Calculated properties

DFT-PBEsol run on tetragonal MoPd3Si2 (P4/mmm, tetragonal) finished: unit-cell volume (Z = 1) = 83.85 Å³
DFT-r2SCAN run on monoclinic Hf2Pd3Zn (C2/m, monoclinic) finished: unit-cell volume (Z = 2) = 202.9 Å³
DFT-PBEsol run on Cd2Hg2SeTe3 (P3m1) finished: unit-cell volume = 262.3 Å³, number of atoms in the cell = 8
DFT-r2SCAN run on ReB2-type WB2 (P63/mmc) finished: unit-cell volume = 57.30 Å³, number of atoms in the cell = 6
DFT-r2SCAN run on tetragonal Ni3Al6Si (I4/mmm, tetragonal) finished: unit-cell volume = 564.0 Å³, number of formula units Z = 4
GFN1-xTB (tight binding) run on rhombohedral B6N5As (R32, rhombohedral) finished: unit-cell volume (hexagonal axes) = 343.3 Å³, number of formula units Z = 3
SevenNet-0 (machine-learned potential) run on tetragonal YAsO4 (I41/amd, tetragonal) finished: unit-cell volume = 269.8 Å³, number of atoms in the cell = 24, volume per atom = 11.24 Å³
HISS run on Heusler FeCo2Ge (Fm-3m) finished: unit-cell volume (16 atoms) = 185.2 Å³, volume per atom = 11.57 Å³